When titanium (0001)/BiTi<sub>8</sub>O<sub>7</sub> (010) is calculated with r2SCAN+rVV10, the ideal work of separation is 3.35 J/m^2, the shortest interfacial contact distance is 2.22 Å and the contact potential difference Φ(Ti) − Φ(BiTi<sub>8</sub>O<sub>7</sub>) is 1.40 eV.

When Ho3GaO6 (Cmc21) is calculated with DFT-r2SCAN (remark: signs depend on the cell's orientation), the ionic Pockels tensor component r<sub>33</sub>^ion is 1.48 pm/V, the ionic Pockels tensor component r<sub>23</sub>^ion is -0.77 pm/V, the ionic Pockels tensor component r<sub>51</sub>^ion is -0.64 pm/V, the ionic Pockels tensor component r<sub>13</sub>^ion is -0.43 pm/V and the ionic Pockels tensor component r<sub>42</sub>^ion is -0.42 pm/V.

When Y<sub>2</sub>Mo<sub>4</sub>O<sub>15</sub> (P2<sub>1</sub>/c) is calculated with revTPSS, the E<sub>f</sub> is -2.36 eV/atom.

We ran DFT-r2SCAN on Ti<sub>4</sub>In<sub>3</sub> (I4/mmm) and found that its E<sub>f</sub> is -0.24 eV/atom.

When the (221) surface of Pd3Ag5 (Cmmm) is calculated with DFT-r2SCAN, the workfunction is 4.69 eV.

We ran DFT-r2SCAN on Y<sub>2</sub>Pt<sub>6</sub>Ge (P-3m1) and found that its E<sub>f</sub> is -1.04 eV/atom.

We ran DFT-r2SCAN on KPaGeO<sub>5</sub> (C2/c) and found that its computed min. direct gap is 3.67 eV and its computed band gap including spin-orbit coupling is 3.35 eV.

We ran AM05 on BaAg<sub>2</sub>HfSe<sub>3</sub>S (P1) (remark: doubtful: the cells may differ in a second way, such as a distortion that only some of them made, so their differences needn't come from the stated change) and found that its computed E<sub>g</sub> is 1.17 eV.

When CoMn<sub>5</sub>(PO<sub>4</sub>)<sub>6</sub> (P1) is calculated with r2SCAN+U, the Co atomic magnetic moment μ(Co) is 3.04 μ_B.

When TiNiCu<sub>2</sub> (F-43m) is calculated with DFT-r2SCAN, the Ti 3d partial density of states at the Fermi level per eV per Ti atom is 1.46, the Ni 3d partial density of states at the Fermi level per eV per Ni atom is 0.62 and the Cu 3d partial density of states at the Fermi level per eV per Cu atom is 0.14.

We ran r2SCAN+rVV10 on molybdenum phosphide (0001)/GST124 (0001) (remark: this method failed a lab check: work of separation) and found that its ideal work of separation is 1.93 J/m^2.

When W on β-Ga2O3(100) is calculated with r2SCAN with HSE06 band edges (remark: this method failed its lab check), the Φ<sub>Bp</sub> is 3.19 eV.

We ran DFT-PBEsol on Nb<sub>5</sub>Ag (Cmmm) and found that its D(E) averaged from about 0.4 eV below to about 0.4 eV above E<sub>F</sub> is 0.948 states/eV per atom.

When InAlPSb (Pmm2) is calculated with DFT-r2SCAN, the minimum optical phonon frequency ω<sub>min</sub> at the Γ point (imaginary modes negative) is 35.93 1/cm.

When Hf<sub>3</sub>ZrN<sub>2</sub>Te<sub>2</sub> (P3m1) is calculated with DFT-PBEsol, the D(E) averaged from about 0.2 eV below to about 0.2 eV above E<sub>F</sub> is 0.418 states/eV per atom, the Hill-averaged shear modulus G<sub>H</sub> is 85.29 GPa, the Hill-averaged Young's modulus is 216.3 GPa, the elastic constant C<sub>11</sub> is 251.6 GPa, the elastic constant C<sub>12</sub> is 87.58 GPa and the elastic constant C<sub>13</sub> is 112.0 GPa.

When RbNbSe3 (Cmc21) (+2% biaxial strain in the (001) plane, other dimensions held) is calculated with DFT-PBEsol, the minimum optical phonon frequency ω<sub>min</sub> at the Γ point (imaginary modes negative) is -27.70 1/cm.

We ran r2SCAN+rVV10 with HSE06 band edges on Al on Ge's site in GeS (P21/m) (remark: The perfect crystal gains by a distortion that a defect or a carrier set off in another calculation, so it is probably unstable at 0 K, and these numbers are for the undistorted form) and found that its zero-phonon line energy E<sub>ZPL</sub> for capture of an electron by the defect with charge 0 is 0.29 eV, its reorganisation energy λ for electron capture by a centre of charge 0 is 0.43 eV, its average vibrational quantum for electron capture by a centre of charge 0 is 27 meV, its HR factor S, lower limit (e⁻ capture, charge state 0) is 15.5 and its classical electron capture barrier for charge state 0 is 0.01 eV.

When negative charge carriers (e⁻) in Ba(BrO<sub>3</sub>)<sub>2</sub> (barium bromate) (C2/c) is calculated with r2SCAN + SOC, the 600 K Seebeck coefficient when doped to 1e+18 carriers per cubic centimeter is -719 μV K⁻¹, the 600 K Seebeck coefficient when doped to 1e+19 carriers per cubic centimeter is -521 μV K⁻¹, the 600 K Seebeck coefficient when doped to 1e+20 carriers per cubic centimeter is -323 μV K⁻¹ and the 600 K Seebeck coefficient when doped to 1e+21 carriers per cubic centimeter is -127 μV K⁻¹.

We ran r2SCAN+rVV10 on Sb<sub>2</sub>TeSe<sub>2</sub> (R3m) and found that its exfoliation energy is 20.6 meV/Å², its E<sub>exf</sub> per atom is 60 meV per atom, its electrostatic potential step across the monolayer is 0.55 eV and its single-layer thickness (outermost atoms, center to center) is 6.96 Å.

We ran DFT-r2SCAN on CrSiAsO (Pmc2<sub>1</sub>) (absolute temperature 300 K) and found that its lattice thermal conductivity (κ<sub>l</sub>) along [100] is 2.6 W m⁻¹ K⁻¹, its b-axis lattice thermal conductivity is 2.1 W m⁻¹ K⁻¹ and its phonon thermal conductivity parallel to c is 2.5 W m⁻¹ K⁻¹.

We ran DFT-r2SCAN on LaPtGa<sub>2</sub>Al (Imm2) and found that its mean Bader atomic volume of lanthanum is 22.2 Å^3, its mean Bader atomic volume of platinum is 29.6 Å^3, its mean Bader atomic volume of gallium is 19.0 Å^3 and its mean Bader atomic volume of aluminum is 10.4 Å^3.

We ran r2SCAN+rVV10 on SnSiTe3 (P-31m) and found that its bulk elastic modulus is 26 GPa.

We ran MACE-MPA-0+D3(BJ) (machine-learned potential) on HfZr2S4Se2 (Cm) and found that its Hill-averaged shear modulus G<sub>H</sub> is 24.18 GPa, its Hill-averaged Young's modulus is 60.15 GPa, its highest Γ-point phonon frequency of the simulation cell is 309.1 1/cm, its formation energy referenced to the P31m phases of Hf<sub>3</sub>S<sub>4</sub>Se<sub>2</sub> and Zr<sub>3</sub>S<sub>4</sub>Se<sub>2</sub> is -0.612 meV per atom and its isotropic Poisson ratio (VRH) is 0.244.

We ran DFT-HSE06 on a substitutional Pt impurity at the Ti site in Ti<sub>2</sub>InN (P6<sub>3</sub>/mmc) (1-in-16 replacement) and found that its D(E) averaged from about 0.4 eV below to about 0.4 eV above E<sub>F</sub> is 0.348 states/eV per atom.